Simulation summary

According to r²SCAN+rVV10, antifluorite Li2O(111) on a trigonal MgAl2C2(10-11) substrate, coincidence cell 2 has an ideal work of separation of 1.25 J m⁻², a d_min (film–substrate) of 1.86 Å and a potential step due to the interface dipole of -2.45 eV.